Simulation summary

When Mg₇In₆ in No. 166 is calculated with r2SCAN meta-GGA, the number of interstitial electrons per formula unit is 2.52.
When Y₃Ni₆Si₂ in No. 229 is calculated with r2SCAN meta-GGA, the number of interstitial electrons per formula unit is 0.25.
When Sc₄Zr₅ in No. 139 is calculated with r2SCAN meta-GGA, the number of interstitial electrons per formula unit is 0.09.
When Ca4Pd in I41/amd is calculated with r2SCAN meta-GGA, the number of interstitial electrons per formula unit is 0.63.
We ran r2SCAN meta-GGA on Sc3N2 in R-3m and found that its number of interstitial electrons per formula unit is 0.23.
When Sr12Cu6In in Im-3 is calculated with r2SCAN meta-GGA, the number of interstitial electrons per formula unit is 1.15.
When SrMnC in No. 129 is calculated with r2SCAN+rVV10, the number of interstitial electrons per formula unit is 0.10.
When Sr₃La in No. 187 is calculated with r2SCAN meta-GGA, the number of interstitial electrons per formula unit is 0.18.
We ran r2SCAN meta-GGA on Hf4IrCu in P4/mmm and found that its number of interstitial electrons per formula unit is 0.26.
We ran r2SCAN meta-GGA on CaLa₂MgNi in No. 123 and found that its number of interstitial electrons per formula unit is 0.12.
We ran r2SCAN+rVV10 on Sr2IrN in P4/mmm and found that its number of interstitial electrons per formula unit is 0.13.
When Ca3SeF3 in R-3 is calculated with r2SCAN meta-GGA, the number of interstitial electrons per formula unit is 0.46.
We ran r2SCAN meta-GGA on Ba12InSi5 in Immm and found that its number of interstitial electrons per formula unit is 0.88.
When K5OCl in C2/c is calculated with r2SCAN+rVV10, the number of interstitial electrons per formula unit is 0.59.
When Y₄CSe in No. 10 is calculated with r2SCAN meta-GGA, the number of interstitial electrons per formula unit is 0.14.
When Sc₅O in No. 15 is calculated with r2SCAN meta-GGA, the number of interstitial electrons per formula unit is 0.44.